Computed values

| crystal | symmetry | method | result |
|---|---|---|---|
| Rb3GeF7 | R-3m | r²SCAN | nearest neighbours (Ge–F) 1.80 Å; nearest neighbours (Rb–F) 2.73 Å |
| C2H5ClN4 | P21/c, no. 14 | r2SCAN+rVV10 | nearest neighbours (H–N) 1.02 Å; nearest neighbours (C–H) 1.08 Å; nearest neighbours (C–N) 1.31 Å; nearest neighbours (H–Cl) 2.00 Å |
| CaY2ZrO6 | R3, no. 146 | r²SCAN | nearest neighbours (Zr–O) 2.08 Å; nearest neighbours (Y–O) 2.20 Å; nearest neighbours (Ca–O) 2.29 Å |
| Zr | R-3m | r²SCAN | nearest neighbours (Zr–Zr) 3.18 Å |
| NaPtPb2 | Cmcm, no. 63 | r²SCAN | nearest neighbours (Pt–Pb) 2.86 Å; nearest neighbours (Na–Pt) 3.11 Å |
| Y2Ag3Ga | Pmm2, no. 25 | r²SCAN | nearest neighbours (Ag–Ga) 2.62 Å; nearest neighbours (Ag–Ag) 2.73 Å; nearest neighbours (Y–Ag) 3.14 Å |